barium aluminum niobium oxide BaAlNbO$_5$ (C2/c, no. 15), silicon-for-aluminum substitution / r²SCAN with HSE06 band edges (remark: further charges may be stable) / transition level ε(+/0) measured from the VBM 3.86 eV
low clinoenstatite MgSiO$_3$, chlorine-for-oxygen substitution, site 4e at 0.13 0.02 0.74 / HSE (remark: further charges may be stable) / transition level ε(+/-) measured from the VBM 5.38 eV / transition level ε(+/-) measured down from the CBM 1.35 eV
ordered GeSe$_{0.5}$S$_{0.5}$ (Pmc2$_1$, no. 26), fluorine-for-selenium substitution / r²SCAN+rVV10 with HSE06 band edges / transition level ε(+/-) measured from the VBM 0.99 eV / transition level ε(+/-) measured down from the CBM 0.57 eV
Sr2DyNbO6 (P21/c), O vacancy, site 4e at 0.18 0.02 0.27 / DD-RSH-CAM (remark: further charges may be stable; 4f levels left out) / transition level ε(2+/+) measured from the VBM 4.49 eV / transition level ε(2+/+) measured down from the CBM 1.67 eV / transition level ε(+/0) measured from the VBM 5.24 eV / transition level ε(+/0) measured down from the CBM 0.92 eV
PdSO4 (C2/c), Cl on O's site, site 8f at 0.01 0.22 0.09 / r²SCAN with HSE06 band edges / transition level ε(+/0) measured from the VBM 1.59 eV / transition level ε(+/0) measured down from the CBM 1.56 eV / transition level ε(0/-) measured from the VBM 2.09 eV / transition level ε(0/-) measured down from the CBM 1.06 eV
Ti$_{33.33}$O$_{66.67}$ glass, europium-for-titanium substitution, mean over sites / r²SCAN (remark: the same calculation in HSE06 failed its lab check; a learned potential made the glass) / transition level ε(0/-) measured from the VBM 0.42 eV / transition level ε(-/2-) measured from the VBM 2.38 eV
4H-SiC (P63mc), Ge on Si's site next to S on C's site / r²SCAN / transition level ε(2+/+) measured from the VBM 2.09 eV / transition level ε(+/0) measured from the VBM 2.35 eV
ordered AlSb$_{0.5}$As$_{0.5}$ (P$\bar{4}$m2, no. 115), silicon-for-aluminum substitution / r²SCAN+rVV10 with HSE06 band edges / transition level ε(+/0) measured from the VBM 1.31 eV / transition level ε(+/0) measured down from the CBM 0.02 eV
bixbyite In$_2$O$_3$, complex formed by a molybdenum-for-indium substitution and the fluorine interstitial / r²SCAN / transition level ε(+/0) measured from the VBM 1.98 eV
hexagonal La$_2$O$_3$, complex formed by a hafnium-for-lanthanum substitution and a strontium-for-lanthanum substitution / PBE0 / transition level ε(+/0) measured from the VBM 1.15 eV / transition level ε(0/-) measured from the VBM 5.19 eV / transition level ε(-/2-) measured from the VBM 5.39 eV
Ga$_5$As$_3$Se$_3$ (Pmm2, no. 25), silicon-for-gallium substitution, site 2g at 0 0.34 0.01 / r²SCAN+rVV10 with HSE06 band edges / transition level ε(+/0) measured from the VBM 1.41 eV / transition level ε(+/0) measured down from the CBM 0.06 eV
AgAuTeSe$_3$ (P2$_1$/m, no. 11), fluorine-for-selenium substitution, site 2e at 0.4 0.25 0.35 / r²SCAN+rVV10 with HSE06 band edges / transition level ε(+/0) measured from the VBM 0.07 eV / transition level ε(+/0) measured down from the CBM 0.15 eV
spinel Y$_2$MgS$_4$ (Fd$\bar{3}$m, no. 227), chlorine-for-sulfur substitution / r²SCAN with HSE06 band edges (remark: further charges may be stable) / transition level ε(+/0) measured from the VBM 2.74 eV / transition level ε(+/0) measured down from the CBM 0.04 eV
cadmium beryllium sulfide Cd$_4$BeS$_5$ (I$\bar{4}$, no. 82), sulfur on the cadmium site / HSE (remark: further charges may be stable) / transition level ε(3+/2+) measured from the VBM 0.03 eV / transition level ε(3+/2+) measured down from the CBM 2.56 eV / transition level ε(2+/+) measured from the VBM 0.09 eV / transition level ε(2+/+) measured down from the CBM 2.50 eV / transition level ε(+/0) measured from the VBM 0.63 eV / transition level ε(+/0) measured down from the CBM 1.96 eV
PbB$_4$O$_7$ (Pmn2$_1$, no. 31), boron interstitial / r²SCAN with HSE06 band edges (remark: further charges may be stable) / transition level ε(3+/2+) measured from the VBM 3.58 eV / transition level ε(3+/2+) measured down from the CBM 2.05 eV / transition level ε(2+/+) measured from the VBM 4.25 eV / transition level ε(2+/+) measured down from the CBM 1.37 eV
magnesium molybdenum sulfide MgMo$_3$S$_4$ (P$\bar{1}$, no. 2), hydrogen interstitial / r²SCAN with HSE06 band edges / transition level ε(+/-) measured from the VBM 1.56 eV / transition level ε(+/-) measured down from the CBM 0.33 eV
Sr$_6$ScAl(BO$_3$)$_6$ (R$\bar{3}$, no. 148), beryllium-for-boron substitution / r²SCAN with HSE06 band edges / transition level ε(+/0) measured from the VBM 1.25 eV / transition level ε(+/0) measured down from the CBM 5.64 eV / transition level ε(0/-) measured from the VBM 1.35 eV / transition level ε(0/-) measured down from the CBM 5.54 eV
barium zinc platinum oxide Ba$_3$ZnPtO$_6$ (R$\bar{3}$c, no. 167), oxygen vacancy defect / DD-RSH-CAM (remark: further charges may be stable) / transition level ε(2+/+) measured from the VBM 1.16 eV / transition level ε(2+/+) measured down from the CBM 4.38 eV / transition level ε(+/0) measured from the VBM 2.18 eV / transition level ε(+/0) measured down from the CBM 3.35 eV
T2-MgAl2C2 (P-3m1), interstitial C / r²SCAN with HSE06 band edges / transition level ε(-/2-) measured from the VBM 1.91 eV / transition level ε(-/2-) measured down from the CBM 0.58 eV
V$_2$Te$_2$O$_9$ (P2$_1$/c, no. 14), hydrogen interstitial / r²SCAN with HSE06 band edges / transition level ε(+/0) measured from the VBM 2.10 eV / transition level ε(+/0) measured down from the CBM 1.13 eV
half-Heusler ZrNiSn, arsenic-for-tin substitution / HSE (remark: further charges may be stable) / transition level ε(+/0) measured from the VBM 0.57 eV / transition level ε(+/0) measured down from the CBM 0.01 eV
barium hafnium nitride BaHfN$_2$ (P4/nmm, no. 129), hafnium on the barium site / DD-RSH-CAM (remark: further charges may be stable) / transition level ε(2+/+) measured from the VBM 1.95 eV / transition level ε(2+/+) measured down from the CBM 0.66 eV
ordered CuGa$_{0.5}$Al$_{0.5}$Te$_2$ (I$\bar{4}$, no. 82), cobalt-for-copper substitution, site 2c at 0 0.5 0.25 / HSE / transition level ε(+/0) measured from the VBM 0.47 eV / transition level ε(+/0) measured down from the CBM 1.12 eV
Mo2Se3S (P3m1), S vacancy / r²SCAN+rVV10 with HSE06 band edges / transition level ε(0/-) measured from the VBM 0.87 eV / transition level ε(0/-) measured down from the CBM 0.35 eV